RbH$_{2}$AsO$_{4}$ (Fdd2, no. 43)
functional: r2SCAN meta-GGA
volume of the conventional unit cell (Z = 8): 917.1 Å³